{"compound": "tetragonal Ba2ZnN2(101)/cubic GaAs(111)B interface, lattice match 3", "method": "r2SCAN+rVV10", "interfacial work of separation [J/m2]": 1.76, "minimum interfacial distance [Å]": 1.90, "interface dipole barrier [eV]": -4.22}
{"compound": "Bi2Au6Sr", "space_group": "Immm, no. 71", "method": "DFT (r2SCAN)", "450 nm reflectance [%]": 58, "550 nm reflectance [%]": 58, "633 nm reflectance [%]": 56, "650 nm reflectance [%]": 57}
{"compound": "FeSnMgF6", "space_group": "C2, no. 5", "system": "(100) slab, 5.3 Å film", "method": "DFT-PBEsol", "maximum spin magnetic moment on a single atom [μB]": 3.329}
{"compound": "Ga2Zn2Au2Mg", "space_group": "C2/m, no. 12", "method": "DFT (r2SCAN)", "colour parameter L*": 84, "CIE a*": -1, "b* (CIELAB color)": -8, "chroma (C*_ab)": 8}
{"compound": "double perovskite RuGdSr2O6", "method": "DFT (r2SCAN)", "remark": "not an altermagnet", "spin polarisation of the current along its most favourable direction [%]": 0.00, "largest altermagnetic splitting between spin-up and spin-down bands [eV]": 0.00, "mean altermagnetic band splitting [eV]": 0.000}
{"compound": "Zn4CaBa3", "space_group": "P4/mmm, no. 123", "method": "DFT (r2SCAN)", "free-carrier plasma frequency [eV]": 4.24, "root-mean-square Fermi velocity [×10⁵ m/s]": 5.44, "resistivity–mean free path product (ρλ) [×10⁻¹⁶ Ω m²]": 15.6, "ħω_p,min [eV]": 3.68, "maximum plasma frequency [eV]": 4.50, "ρλ product along the best axis [×10⁻¹⁶ Ω m²]": 13.5}
{"compound": "SbP5O14", "space_group": "Pnma, no. 62", "system": "tin incorporated on the antimony sublattice (Sn_Sb)", "method": "r2SCAN with HSE06 band edges", "ZPL (e⁻ capture at q = 0) [eV]": 3.55, "relaxation energy E_rel (electron capture, initial charge 0) [eV]": 1.43, "mean phonon energy E_ph for capture of an electron by the 0 charge state [meV]": 76, "classical barrier for nonradiative electron capture in the 0 charge state [eV]": 0.79, "free-to-bound emission peak (radiative electron capture, initial q = 0) [eV]": 2.12, "300 K emission peak width (FWHM) for capture of a CBM electron by the 0 charge state [eV]": 0.82}
{"compound": "Rh2BaB2", "space_group": "I4/mmm, no. 139", "system": "(001) slab, terminated by half a plane of Ba, with B beneath", "method": "DFT (r2SCAN)", "E_surf [J/m2]": 0.9}
{"compound": "ScPt2In", "space_group": "Cmcm", "method": "DFT (r2SCAN)", "calculated E_g (with SOC) [eV]": 0.00}
{"compound": "Pd3Mg4As", "space_group": "R-3m, no. 166", "method": "DFT (r2SCAN)", "K_0 [GPa]": 85}
{"compound": "CuLi3O3", "space_group": "P42/mnm, no. 136", "method": "DFT (r2SCAN)", "K_0 [GPa]": 86}
{"compound": "SrAuSn2", "space_group": "Cmcm", "method": "DFT (r2SCAN)", "percent a-axis strain at 1% volumetric strain": 0.58, "percent change in lattice parameter b per 1% change in volume": 0.17, "percentage lattice strain Δc/c at 1% volume dilatation": 0.25}
{"compound": "Pt2CaGeSi", "space_group": "P4/nmm, no. 129", "method": "DFT (r2SCAN)", "electronic density of states at the Fermi level N(E_F) [per eV per atom]": 0.44}
{"compound": "HfRh2Si", "space_group": "Cmcm, no. 63", "method": "DFT (r2SCAN)", "density [g/cm3]": 11.34, "E_compound − E_competing phases [meV atom⁻¹]": 21, "cohesive energy per atom [eV/atom]": 6.52, "D(E_F) [per eV per atom]": 0.52}
{"compound": "PuZr2F11", "space_group": "Ibam", "method": "DFT (r2SCAN)", "cohesive energy per atom [eV/atom]": 5.79, "density [g/cm3]": 4.87, "E_form (SOC) [eV/atom]": -4.044}
{"compound": "AlFe8Ta2Ti", "space_group": "P3m1, no. 156", "method": "DFT (r2SCAN)", "K_0 [GPa]": 168}